Computed values

PtSe2F (space group No. 2) was studied in r²SCAN+rVV10 shifted to the HSE06 gap, where its n∞ equals 3.44, its optical permittivity ε_opt equals 11.9, its index of refraction n for 589 nm light equals 4.42, its long-wavelength refractive-index anisotropy equals 0.919, its Δn at 589 nm equals 1.174 and its optical absorption edge at 1 μm⁻¹ (direct transitions only) equals 1.35 eV.

MgBiS2Cl (space group No. 12) was studied in r²SCAN shifted to the HSE06 gap with spin–orbit coupling, where its n∞ equals 2.60, its optical permittivity ε_opt equals 6.74, its index of refraction n for 589 nm light equals 2.86, its long-wavelength refractive-index anisotropy equals 0.311, its Δn at 589 nm equals 0.487 and its optical absorption edge at 1 μm⁻¹ (direct transitions only) equals 2.66 eV.

Within r²SCAN+rVV10 shifted to the HSE06 gap, KAs2Se4 (space group P-1) is found to have a n∞ of 3.10, an optical permittivity ε_opt of 9.64, an index of refraction n for 589 nm light of 3.91, a long-wavelength refractive-index anisotropy of 0.740, a Δn at 589 nm of 1.578 and an optical absorption edge at 1 μm⁻¹ (direct transitions only) of 2.16 eV.

Within r²SCAN shifted to the HSE06 gap with spin–orbit coupling, Pa2TeCl8 (space group C2/m) is found to have a n∞ of 2.07, an optical permittivity ε_opt of 4.29, an index of refraction n for 589 nm light of 2.35, a long-wavelength refractive-index anisotropy of 0.487, a Δn at 589 nm of 0.834 and an optical absorption edge at 1 μm⁻¹ (direct transitions only) of 1.69 eV.